Ag14Sb12O37 (space group R-3) by PET-MAD corrected by r²SCAN, by classical dynamics => Arrhenius activation energy of silver diffusivity in the pristine bulk crystal from MD simulations using a DFT-corrected machine-learning potential 0.13 eV, base-10 logarithm of the tracer self-diffusion coefficient of silver at 600 K with no defects introduced (value or upper bound) -5.20 log₁₀ of cm²/s